DFT results

r²SCAN gives LaPdAuSn in P-6m2, hexagonal a cell volume V (Z = 2) of 185.1 Å³.

r²SCAN gives LiGeTaO5 in Cc, monoclinic a cell volume V (Z = 4) of 330.2 Å³ and a volume per atom of 10.32 Å³.

GGA-PBEsol predicts that Au2AgSn3 in P-6m2, hexagonal has a cell volume V of 269.6 Å³ and a number of formula units Z of 2.

r²SCAN predicts that GdTiTaO6 in Pna2_1, orthorhombic has a cell volume V of 428.8 Å³ and a number of atoms in the cell of 36.